According to r2SCAN + SOC, Ag2CdSnS4 (Pm) (remark: The undoped crystal's own electrons and holes change the coefficient by 10 μV/K or more up to 10²⁰ per cm³ at 300 K, up to 10²⁰ at 600 K and up to 10²⁰ at 900 K, and the second set's often at heavier doping and lower temperature too. Those values, of which some even have their sign reversed, hang on the gap, and on giving electrons and holes the same relaxation time. r2SCAN can close a real gap. HSE06 gives these bands a gap of 0.41 eV) has a undoped conductivity over relaxation time (third, 300 K) of 0.64 ×10¹⁸ per Ω m s, a undoped conductivity over relaxation time (third, 600 K) of 1.6 ×10¹⁸ per Ω m s and a undoped conductivity over relaxation time (third, 900 K) of 2.9 ×10¹⁸ per Ω m s.
At the r2SCAN meta-GGA level, tetragonal GdMo2Al4 (I4/mmm) shows a states at the Fermi level of 0.49 per eV per atom.
At the HSE06 hybrid DFT level, triclinic TlCaFe2Br8 (P1) shows a sizes of the largest moments within atomic spheres (Fe) of 3.92 μB and a sizes of the largest moments within atomic spheres (Br) of 0.17 μB.
According to r2SCAN shifted to the HSE06 gap + SOC, BiI2F (Immm) has a calculated onset above band gap of 0.12 eV, an onset of direct absorption at 10 per μm of 2.27 eV, a direct absorption at 589 nm of 0.00 per μm and an efficiency of an ideal solar cell 0.5 μm thick by direct absorption of 18.4 %.
At the r2SCAN meta-GGA level, Zr4NiPd (P4/mcc) shows a states at the Fermi level of 1.00 per eV per atom.
According to DFT-LDA, monoclinic Rb2NaRhI2Br4 (C2/m) has a mean electronic relative permittivity of 4.422 and a long-wavelength refractive index (mean over directions) of 2.103.
According to PET-MAD-S 1.6 (machine-learned potential), In2AlNAs2 (P3m1) has a lowest optical phonon at the zone centre (negative if imaginary) of 51.12 cm⁻¹.
At the r2SCAN + SOC level, monoclinic Cr(BF4)2 (C2/c) shows a magnetic anisotropy constant of 0.53 MJ/m³, a magnetic anisotropy energy of 0.44 meV per magnetic atom, a magnetic anisotropy field of 3.8 T, a magnetic hardness parameter of 2.33, a bound on the energy product of 24 kJ/m³ and a spin magnetisation of 0.35 T.
At the r2SCAN meta-GGA level, monoclinic Gd2GeO5 (P2_1/c) (at 600 K) shows a cubic forces at classical thermal displacements percent of harmonic of 21, a four phonon percent of heat carrying phonons scattering of 19 and a tunnelling percent of conductivity of 45.
At the r2SCAN meta-GGA level, cubic Lu2HgS4 (Fd-3m) shows a field gradient Vzz (Lu) of -1.17 ×10²¹ V/m², a field gradient's asymmetry (Lu) of 0.00, a quadrupole coupling size (Lu) of 98.8 MHz, a highest NQR line (Lu) of 21.2 MHz, a field gradient Vzz (Hg) of 0.00 ×10²¹ V/m² and a field gradient Vzz (S) of 7.89 ×10²¹ V/m².
At the r2SCAN meta-GGA level, monoclinic KCoNpS3 (P2_1/m) shows a field gradient Vzz (K) of -0.78 ×10²¹ V/m², a field gradient's asymmetry (K) of 0.05, a quadrupole coupling size (K) of 1.14 MHz, a highest NQR line (K) of 0.568 MHz, a field gradient Vzz (Co) of -3.26 ×10²¹ V/m² and a field gradient's asymmetry (Co) of 0.23.
According to PBE0, C on O's site next to Ga on In's site in bixbyite In2O3 (Ia-3) has a binding energy (positive if they attract) (C_O(+2) + Ga_In(0) → C_O–Ga_In(+2)) of 1.15 eV.
At the HISS level, PtTa2S4Se2 (C2/m) shows a density of states within about 0.2 eV of the Fermi level of 0.088 states/eV per atom.
According to r2SCAN+rVV10, KNiPS4 (P42/mnm) has an energy above hull of 19 meV/atom, a cohesive energy of 3.81 eV/atom and a density of 2.38 g/cm³.
According to MACE-MPA-0 (machine-learned potential), tetragonal TaNb2P3 (I4_1md) has a lowest optical phonon at the zone centre (negative if imaginary) of 58.13 cm⁻¹.
At the r2SCAN+rVV10 level, cubic BaRhSb (P2_13) shows an absorption of a small sphere in water (400 to 700 nm) of 24 μm²/μm³ and an absorption of a small sphere in water (700 to 1350 nm) of 6.4 μm²/μm³.
According to HSE06 hybrid DFT, monoclinic Al(NH3)2I3 (C2/m) has a calculated least direct gap of 3.66 eV, a calculated band gap with spin-orbit coupling of 3.15 eV and a calculated least direct gap with spin-orbit coupling of 3.36 eV.
At the dielectric-dependent PBE0 level, amorphous Al2Sr2O5 on GaN (remark: a learned potential made the glass) shows a calculated insulator gap of 6.144 eV.
At the r2SCAN+rVV10 with HSE06 band edges level, Cmcm CrB(010)/P2_1/c Pb2O3(10-1) (remark: this method failed a lab check: a barrier's change between two metals on one substrate) shows an electron barrier of 0.164 eV and a hole barrier of 1.82 eV.
According to GFN1-xTB (tight binding), tetragonal PbSiGe6 (I-4) (+1% biaxial strain in the (001) plane) has a lowest optical phonon at the zone centre (negative if imaginary) of 50.84 cm⁻¹.
At the DFT (PBEsol) level, BaSrZnP2 (Cmc21) shows a hole mass (harmonic mean over directions) of 0.338 m_e, a shear modulus (Hill average) of 29.18 GPa, a Young's modulus (Hill average) of 72.97 GPa, a Poisson's ratio (Hill average) of 0.250 and a longitudinal speed of sound in a polycrystal of 4.400 km/s.
According to r2SCAN+rVV10, a (301) slab of cubic BaIr4Sb12 (Im-3) has a surface energy of 1.0 J/m².
According to DFT-LDA, cubic ReRuFeAl (F-43m) has a volume of 13 Å³ per atom.
According to r2SCAN+rVV10, rhombohedral RbDyS2 (R-3m) has a shear modulus of 31.0 GPa, a Young's modulus of 76.9 GPa, a Poisson ratio of 0.24, a density of 4.83 g/cm³, a hydrostatic bulk modulus of 49.6 GPa and a universal anisotropy index of 0.59.
At the r2SCAN meta-GGA level, VMnIrGa (I-4m2) shows a magnetic moment of 0.5 μB per atom.
At the r2SCAN+rVV10 level, HoH2Br (R-3m) shows an electron effective mass of 0.81 electron masses.
At the r2SCAN shifted to the HSE06 gap level, trigonal Ca2H3Cl (P-3m1) shows a refractive index at long wavelengths of 2.03, an electronic permittivity of 4.11, a refractive index at 589 nm of 2.14, a birefringence at long wavelengths of 0.118, a birefringence at 589 nm of 0.180 and an onset of direct absorption at 1 per μm of 2.89 eV.
At the r2SCAN meta-GGA level, monoclinic La2RhAgAu (P2_1/m) shows a resistivity times mean free path along worst axis of 24.7 ×10⁻¹⁶ Ω m².
At the r2SCAN+rVV10 level, monoclinic Mg3Se2S (Cc) (at 300 K) shows a frequency below which heat is carried (50%) of 47 cm-1 and a frequency below which heat is carried (90%) of 102 cm-1.
According to HSE06 hybrid DFT, a Lu self-interstitial in orthorhombic CaLu2O4 (Pnma) has a transition level above valence band (+3/+1) of 4.40 eV, a transition level below conduction band (+3/+1) of 0.95 eV, a transition level above valence band (+1/0) of 4.55 eV and a transition level below conduction band (+1/0) of 0.80 eV.
According to r2SCAN meta-GGA, the F–vacancy pair moving on the O sublattice in monoclinic zirconium dioxide (1+ charge state) (remark: this method missed its lab check) has a migration barrier (within the (1 0 0) plane) of 2.48 eV.
At the r2SCAN meta-GGA level, monoclinic Ca4CuAu (C2/c) shows a nearest neighbours (Ca–Cu) of 2.94 Å and a nearest neighbours (Ca–Au) of 3.05 Å.